DFT-PBEsol gives LiAuGe (space group #194) a logarithmic mean energy of the phonons that couple of 7.1 meV, a London penetration depth without defects of 40 nm, a coherence length without defects of 302 nm, a spread of the superconducting gap over the Fermi surface of 82 % and a product of λ and the phonons' mean square energy of 113 meV².